Computed values

When MnPt10 [C2/m] is calculated with PET-OMat-S (machine-learned potential), the volume of the conventional unit cell is 339.1 Å³ and the number of formula units Z is 2. We ran DFT (PBEsol) on Ni2As [Fm-3m] and found that its volume of the conventional unit cell is 157.2 Å³ and its number of formula units Z is 4. When Cs2TeI4 [I4/mmm] is calculated with DFT (PBEsol), the volume of the conventional unit cell (14 atoms) is 707.7 Å³ and the volume per atom is 50.55 Å³. When AuS$_2$TaO$_7$ [Cmcm, no. 63] is calculated with rev-vdW-DF2, the volume of the conventional unit cell is 611.1 Å³ and the number of formula units Z is 4. When Ni$_6$Nb$_7$ μ phase is calculated with DFT (r2SCAN), the volume of the conventional unit cell (hexagonal axes) is 557.3 Å³ and the number of formula units Z is 3. When Mo$_2$HfCN$_2$ [I4mm, no. 107] is calculated with DFT (r2SCAN), the volume of the conventional unit cell (Z = 2) is 132.3 Å³. When Sn$_2$LaNaO$_6$ [P4/mmm, no. 123] is calculated with DFT (r2SCAN), the volume of the conventional unit cell (Z = 1) is 132.2 Å³ and the volume per atom is 13.22 Å³. When Re$_3$MoC$_2$ [P$\bar{6}$m2, no. 187] is calculated with DFT (r2SCAN), the volume of the conventional unit cell is 140.0 Å³, the number of atoms in the cell is 12 and the volume per atom is 11.67 Å³. When Cr$_7$C$_3$ [Pnma, no. 62] is calculated with DFT (r2SCAN), the volume of the conventional unit cell (Z = 4) is 374.0 Å³ and the volume per atom is 9.350 Å³. We ran DFT (r2SCAN) on CuZr$_4$Ge [I422, no. 97] and found that its volume of the conventional unit cell is 235.7 Å³ and its number of formula units Z is 2. When PaCe$_2$K$_3$Te$_6$ [C2/m, no. 12] is calculated with r2SCAN+rVV10, the volume of the conventional unit cell (24 atoms) is 896.4 Å³ and the volume per atom is 37.35 Å³. When Sn$_3$Ge$_2$Pb$_9$ [R3m, no. 160] is calculated with PET-OMat-S (machine-learned potential), the volume of the conventional unit cell (hexagonal axes, 42 atoms) is 1641 Å³ and the volume per atom is 39.07 Å³. When BaLiSH [P4/nmm, no. 129] is calculated with DFT (PBEsol), the volume of the conventional unit cell is 162.3 Å³ and the number of atoms in the cell is 8. We ran DFT-LDA on InGeSbTe$_3$ [P3m1, no. 156] and found that its volume of the conventional unit cell (6 atoms) is 172.1 Å³. We ran DFT (r2SCAN) on PtSc$_2$Li [Fm$\bar{3}$m, no. 225] and found that its volume of the conventional unit cell (Z = 4) is 285.3 Å³. We ran r2SCAN+rVV10 on BiAgF$_7$ [Imma, no. 74] and found that its volume of the conventional unit cell is 612.7 Å³ and its number of formula units Z is 4. We ran DFT (PBE) on NdCr4C4 [P4_2/nmc] and found that its volume of the conventional unit cell is 181.4 Å³ and its number of atoms in the cell is 18. We ran r2SCAN+D4 on HgS [P6$_3$/mmc, no. 194] and found that its volume of the conventional unit cell is 101.9 Å³ and its number of atoms in the cell is 4. We ran DFT (r2SCAN) on Cu$_2$RhSc [P4, no. 75] and found that its volume of the conventional unit cell (80 atoms) is 1151 Å³ and its volume per atom is 14.39 Å³. When VTi$_2$Si$_2$ [P4/mbm, no. 127] is calculated with DFT (PBEsol), the volume of the conventional unit cell is 141.7 Å³ and the number of atoms in the cell is 10. We ran MACE-MPA-0 (machine-learned potential) on PbLa$_4$AsTe$_2$ [P2/m, no. 10] and found that its volume of the conventional unit cell is 270.5 Å³ and its number of formula units Z is 1. When Bi2GaO4F [C2/m] is calculated with DFT (PBEsol), the volume of the conventional unit cell (16 atoms) is 206.7 Å³ and the volume per atom is 12.92 Å³. We ran r2SCAN+rVV10 on NiPd3Co4 [C222] and found that its volume of the conventional unit cell (Z = 2) is 198.5 Å³. We ran MACE-MPA-0 (machine-learned potential) on ScIrPdIn [I-4m2] and found that its volume of the conventional unit cell is 138.3 Å³ and its number of formula units Z is 2. We ran PET-OMat-S (machine-learned potential) on La2AsTe [R-3m] and found that its volume of the conventional unit cell (hexagonal axes) is 381.9 Å³ and its number of atoms in the cell is 12. We ran r2SCAN+rVV10 on GaIn$_2$As$_3$ [I$\bar{4}$m2, no. 119] and found that its volume of the conventional unit cell is 314.0 Å³, its number of formula units Z is 2 and its volume per atom is 26.17 Å³. We ran r2SCAN+rVV10 on Ca$_4$NBr$_5$ [C2/m, no. 12] and found that its volume of the conventional unit cell (20 atoms) is 525.4 Å³. We ran DFT (PBEsol) on YRb$_3$Br$_6$ [R$\bar{3}$, no. 148] and found that its volume of the conventional unit cell (hexagonal axes, Z = 3) is 1202 Å³. When Nb6GaAl [Pm-3] is calculated with PET-OMat-S (machine-learned potential), the volume of the conventional unit cell is 140.8 Å³ and the number of formula units Z is 1. When CdTl$_2$O$_2$ [I4/mmm, no. 139] is calculated with hybrid DFT (HSE06), the volume of the conventional unit cell is 224.9 Å³ and the number of atoms in the cell is 10. We ran r2SCAN+rVV10 on RhAs4 [I222] and found that its volume of the conventional unit cell (Z = 32) is 3270 Å³ and its volume per atom is 20.44 Å³. When Al$_4$Cu$_2$MoNb [P$\bar{4}$m2, no. 115] is calculated with DFT (PBEsol) (remark: doubtful: it relaxed to a cell whose proportions differ from the given one's by over 8%), the volume of the conventional unit cell (Z = 1) is 115.5 Å³ and the volume per atom is 14.44 Å³.